Computed values

With DFT-r2SCAN, we obtain for Au1 Ni2 Pt1 (P4/mmm, no. 123) an ε2 at 3 eV excluding the intraband (Drude) term of 12 and an ε2 at 5 eV excluding the intraband (Drude) term of 5.3.